{"compound": "klockmannite cupric selenide", "method": "r²SCAN+D3(BJ)", "volume of the unit cell (Z = 6) [Å³]": 234.0}